First-principles data

Q: What does PBE give for trigonal PbSi₅Ge₆ (No. 156)?
A: The volume of the unit cell (12 atoms) is 282.7 Å³.

Task: estimate the PBEsol result for rhombohedral Li₃Ga₂ (No. 166).
Answer: volume of the unit cell (hexagonal axes, 15 atoms) 219.7 Å³

Task: estimate the r2SCAN+rVV10 result for Rb2HgP (R-3m).
Answer: volume of the unit cell (hexagonal axes) 2665 Å³, number of formula units Z 18 and volume per atom 37.01 Å³

Q: What does PET-MAD-S 1.6 (machine-learned potential) give for triclinic LuAgSb₄O₁₂ (No. 2)?
A: The volume of the unit cell (Z = 1) is 247.5 Å³.

Q: What does PBE give for CaOsO3 (I4/mcm)?
A: The volume of the unit cell (Z = 4) is 240.9 Å³.

Task: estimate the CHGNet 0.3.0 (machine-learned potential) result for CaSi2 (I41/amd).
Answer: volume of the unit cell (Z = 4) 249.9 Å³

Task: estimate the r²SCAN result for HfGe2 (Cmcm).
Answer: volume of the unit cell (Z = 4) 213.5 Å³

Task: estimate the RPBE result for trigonal HgZnO₂ (No. 156).
Answer: volume of the unit cell (4 atoms) 62.80 Å³ and volume per atom 15.70 Å³